r²SCAN predicts that Y2Co17 (space group R-3m) has an energy above hull (E_hull) of 0.0 meV atom⁻¹, a cohesive energy of 4.73 eV/atom, a DOS at the Fermi level of 0.89 per eV per atom, a bare Sommerfeld coefficient of 39.7 mJ/(mol K²) and a mass per unit volume of 8.21 g/cm^3. Experiment gives Y2Co17 (phase not stated) a density of 8.03 g/cm³.

r²SCAN predicts that Ni3GeP (space group Cm, no. 8) has an energy above hull (E_hull) of 88 meV atom⁻¹, a cohesive energy of 4.58 eV/atom, a DOS at the Fermi level of 0.49 per eV per atom, a bare Sommerfeld coefficient of 5.75 mJ/(mol K²) and a mass per unit volume of 7.70 g/cm^3.

r²SCAN gives Ti2Pd3Sb (titanium palladium antimonide) (space group C2/m, no. 12) an energy above hull (E_hull) of 112 meV atom⁻¹, a cohesive energy of 4.57 eV/atom, a DOS at the Fermi level of 0.76 per eV per atom, a bare Sommerfeld coefficient of 10.68 mJ/(mol K²), a mass per unit volume of 9.09 g/cm^3 and a ΔH_f (incl. SOC) of -0.531 eV/atom.

PBEsol+DMFT gives TiCo2Al2 intermetallic (space group I4/mmm, no. 139) an electronic heat capacity coefficient of 49.760 mJ/(mol K²).

r²SCAN predicts that SrMgAg2 intermetallic (space group R-3m, no. 166) has an energy above hull (E_hull) of 15 meV atom⁻¹, a cohesive energy of 2.55 eV/atom, a DOS at the Fermi level of 0.45 per eV per atom, a bare Sommerfeld coefficient of 4.24 mJ/(mol K²) and a mass per unit volume of 5.19 g/cm^3.

PBEsol+DMFT gives ReNi5Al (space group P4/mmm) (on the lattice of MnNi5Al) an electronic heat capacity coefficient of 23.051 mJ/(mol K²).

r²SCAN predicts that Mg4CdSSe4 (space group Imm2, no. 44) has a lowest Γ-point phonon frequency excluding acoustic modes (imaginary reported as negative) of 47.13 cm^-1, a coefficient of linear expansion at 300 K averaged over the three principal axes of 4.850 ppm/K, an average Grüneisen parameter at 300 K of 0.521, a C_P(T = 300 K) of 229.8 J/(mol K) and an entropy at 298.15 K of 330.9 J/(mol K).

r²SCAN gives ScMgCoPt intermetallic (space group F-43m, no. 216) an energy above hull (E_hull) of 73 meV atom⁻¹, a cohesive energy of 4.68 eV/atom, a DOS at the Fermi level of 0.35 per eV per atom, a bare Sommerfeld coefficient of 3.28 mJ/(mol K²), a mass per unit volume of 8.46 g/cm^3 and a ΔH_f (incl. SOC) of -0.633 eV/atom.

r²SCAN predicts that NbFe9Al2 (space group P4/mmm) has an energy above hull (E_hull) of 93 meV atom⁻¹, a cohesive energy of 4.70 eV/atom, a DOS at the Fermi level of 0.40 per eV per atom, a bare Sommerfeld coefficient of 11.3 mJ/(mol K²) and a mass per unit volume of 7.27 g/cm^3.

PBEsol+DMFT gives Y3RhPd2InSn2 (space group Amm2, no. 38) an electronic heat capacity coefficient of 10.899 mJ/(mol K²).

r²SCAN gives MgCo6As2P2 (space group Amm2, no. 38) an energy above hull (E_hull) of 48 meV atom⁻¹, a cohesive energy of 4.24 eV/atom, a DOS at the Fermi level of 0.36 per eV per atom, a bare Sommerfeld coefficient of 9.2 mJ/(mol K²) and a mass per unit volume of 7.45 g/cm^3.

r²SCAN predicts that ScTi5N6 (scandium titanium nitride) (space group C2/m, no. 12) has an energy above hull (E_hull) of 9 meV atom⁻¹, a cohesive energy of 6.66 eV/atom, a DOS at the Fermi level of 0.36 per eV per atom, a bare Sommerfeld coefficient of 10.2 mJ/(mol K²) and a mass per unit volume of 5.23 g/cm^3.

PET-OMAD-S (machine-learned potential) predicts that Nb3Pd intermetallic (space group Pm-3n, no. 223) has a lowest Γ-point phonon frequency excluding acoustic modes (imaginary reported as negative) of 106.8 cm^-1, a coefficient of linear expansion at 300 K averaged over the three principal axes of 7.843 ppm/K, an average Grüneisen parameter at 300 K of 1.764, a C_P(T = 300 K) of 97.32 J/(mol K) and an entropy at 298.15 K of 147.68 J/(mol K).

r²SCAN gives CaPdCd2 intermetallic (space group Pnma, no. 62) an energy above hull (E_hull) of 0.0 meV atom⁻¹, a cohesive energy of 2.61 eV/atom, a DOS at the Fermi level of 0.48 per eV per atom, a bare Sommerfeld coefficient of 4.52 mJ/(mol K²) and a mass per unit volume of 6.90 g/cm^3.

r2SCAN+rVV10 gives WMo3Se4S4 (space group P3m1) a vibrational entropy at 50 K of 20 J/(mol K), a vibrational entropy at 100 K of 77 J/(mol K), a vibrational entropy at 200 K of 203 J/(mol K), a vibrational entropy at 298 K of 301 J/(mol K), a vibrational entropy at 600 K of 497 J/(mol K) and a vibrational entropy at 1000 K of 647 J/(mol K).

r²SCAN gives ScTiNi4Al2 (space group P4/mmm) an energy above hull (E_hull) of 0.0 meV atom⁻¹, a cohesive energy of 4.95 eV/atom, a DOS at the Fermi level of 0.62 per eV per atom, a bare Sommerfeld coefficient of 11.68 mJ/(mol K²) and a mass per unit volume of 6.08 g/cm^3.